crystal, symmetry, method, result
NaAgP2O6, "C2/c, #15", DFT-r2SCAN, volume of the conventional unit cell 496.4 Å³; number of formula units Z 4
ZrSi3O8, Fmm2, DFT-PBEsol, unit cell volume (48 atoms) 990.0 Å³; volume per atom 20.63 Å³
InGa3PSb2As, "Pmm2, #25", DFT-r2SCAN, conventional cell volume 211.6 Å³; number of formula units Z 1
CaRh2O6, P-31m, MACE-MPA-0 (machine-learned potential), volume of the unit cell (Z = 1) 119.0 Å³